{"formula": "NiAs-type ZrTe", "sg": "P6_3/mmc", "xc": "r²SCAN", "DOS near EF (about ±0.2 eV) [states/eV per atom]": 0.381, "Drude plasma frequency for light polarized in the basal plane [eV]": 2.701, "direction-averaged ρλ [10⁻¹⁶ Ω m²]": 33.30, "product of resistivity and electron mean free path in the ab plane [10⁻¹⁶ Ω m²]": 34.11, "ρλ along the c-axis [10⁻¹⁶ Ω m²]": 31.80}
{"formula": "MoWCSi", "sg": "P3m1", "xc": "LDA", "DOS near EF (about ±0.2 eV) [states/eV per atom]": 0.345, "mean carrier speed at the Fermi energy [10⁵ m/s]": 4.406}